Simulation summary

Sn4Au2Ag (R-3m, #166) | r²SCAN | conventional cell volume (hexagonal axes) 504.3 Å³ | number of formula units Z 3
AlBiO4 (P-421m) | SevenNet-0 (machine-learned potential) | volume of the conventional unit cell 142.6 Å³ | number of formula units Z 2 | volume per atom 11.89 Å³
Ta2Ti2CN3 (R-3m, #166) | r²SCAN | unit-cell volume (hexagonal axes, Z = 3) 246.0 Å³
Sn2Cd2S3Se (Cm, #8) | GGA-PBEsol | cell volume (16 atoms) 358.2 Å³
GeZrO3 (P4mm) | HSE | volume of the unit cell 70.01 Å³ | number of formula units Z 1
Cs2TiNiH6 (P4/mmm) | r2SCAN+rVV10 | conventional cell volume 133.8 Å³ | number of atoms in the cell 10
AlIn4PAs4 (Cm, #8) | r²SCAN | volume of the conventional unit cell 532.9 Å³ | number of formula units Z 2
SiSn (P3m1, #156) | GFN1-xTB (tight binding) | unit cell volume 550.5 Å³ | number of formula units Z 10 | volume per atom 27.53 Å³
AlAg2YH8 (I-4, #82) | PET-MAD-S 1.6 (machine-learned potential) | conventional cell volume 249.7 Å³ | number of formula units Z 2 | volume per atom 10.41 Å³
AlInSc2C (P4/mmm, #123) | r²SCAN | unit cell volume (Z = 1) 85.05 Å³ | volume per atom 17.01 Å³
ScCdCsF6 (Imma, #74) | r²SCAN | conventional cell volume 668.5 Å³ | number of atoms in the cell 36 | volume per atom 18.57 Å³
SnMgCu4 (C2/m, #12) | PET-MAD-S 1.6 (machine-learned potential) | cell volume 172.5 Å³ | number of formula units Z 2 | volume per atom 14.38 Å³
LaAgNCl (R3m, #160) | WC | unit-cell volume (hexagonal axes) 237.5 Å³ | number of atoms in the cell 12
AuKCs2F6 (Fm-3m, #225) | r²SCAN | unit cell volume (Z = 4) 798.0 Å³
In4MgTe4 (C2/m, #12) | r2SCAN+rVV10 | volume of the unit cell (Z = 2) 577.3 Å³
Ga3Ni2Mn (P4/mmm, #123) | PET-OMat-S (machine-learned potential) | unit cell volume 75.90 Å³ | number of formula units Z 1
HfS (P6_3/mmc, #194) | r²SCAN | unit-cell volume 67.82 Å³ | number of atoms in the cell 4
GaCr3 (Fm-3m, #225) | MACE-MPA-0 (machine-learned potential) | unit cell volume (Z = 4) 202.3 Å³
Np (Im-3m, #229) | CHGNet 0.3.0 (machine-learned potential) | volume of the unit cell 35.56 Å³ | number of atoms in the cell 2 | volume per atom 17.78 Å³
Pb4TeS3 (Pm-3m, #221) | rev-vdW-DF2 | conventional cell volume (8 atoms) 240.5 Å³
Li2PdH2 (I4/mmm) | SevenNet-0 (machine-learned potential) | unit cell volume (10 atoms) 99.99 Å³ | volume per atom 9.999 Å³
Ca4Sr2SeTe5 (C2/m, #12) | PET-OMat-S (machine-learned potential) | volume of the conventional unit cell (24 atoms) 801.0 Å³
Ta6PdPt (Pm-3) | r²SCAN | unit cell volume 138.1 Å³ | number of formula units Z 1
InGa4PAs4 (Cm) | GGA-PBEsol | unit cell volume 462.8 Å³ | number of formula units Z 2 | volume per atom 23.14 Å³
Pt2Nb (I4/mmm, #139) | r²SCAN | conventional cell volume 97.48 Å³ | number of formula units Z 2 | volume per atom 16.25 Å³
Ta2O5 (I4/mmm) | CHGNet 0.3.0+D3(BJ) (machine-learned potential) | unit-cell volume 266.0 Å³ | number of formula units Z 2 | volume per atom 19.00 Å³
V2Se (P4/nmm, #129) | r²SCAN | unit-cell volume (Z = 2) 98.46 Å³
BiOsNb (F-43m, #216) | PET-OMat-S (machine-learned potential) | volume of the conventional unit cell 257.7 Å³ | number of atoms in the cell 12
baghdadite (ZrCa3Si2O9) | r2SCAN+D3 | cell volume (Z = 4) 774.0 Å³ | volume per atom 12.90 Å³
C4H6Cl10Ge4 (P-1, #2) | HSE06+D3 | unit-cell volume (Z = 1) 496.2 Å³
Ti2CuAl5 (Cmmm) | r²SCAN | volume of the conventional unit cell (Z = 2) 238.3 Å³
BaPt3Ga4 (P4/mmm) | r²SCAN | cell volume (Z = 1) 159.4 Å³ | volume per atom 19.92 Å³